First-principles data

| compound | space group | theory | result |
|---|---|---|---|
| SrCaPd2O6 | Amm2 | DFT (LDA) | unit-cell volume 224.8 Å³; number of formula units Z 2 |
| Nb6HgIn | Pm-3 | DFT (PBEsol) | unit-cell volume 144.3 Å³; number of atoms in the cell 8 |
| WNbGeSi₃ | Cm | DFT (r2SCAN) | unit-cell volume 172.8 Å³; number of atoms in the cell 12 |
| ordered Mg₃Al₀.₅In₀.₅ | P4/mmm | hybrid DFT (HSE06) | unit-cell volume 173.5 Å³; number of atoms in the cell 8 |
| HP1-SiS2 | P21/c | rVV10 | unit-cell volume (12 atoms) 277.4 Å³; volume per atom 23.12 Å³ |
| TlPaS₃ | R3̄ | r2SCAN+rVV10 | unit-cell volume (hexagonal axes, 30 atoms) 886.8 Å³; volume per atom 29.56 Å³ |
| Y₃PtIn₃Sn₂ | P6̄2m | DFT (r2SCAN) | unit-cell volume 219.4 Å³; number of atoms in the cell 9 |
| Zr₄PN₃ | Pm3̄m | DFT (LDA) | unit-cell volume (Z = 1) 104.8 Å³ |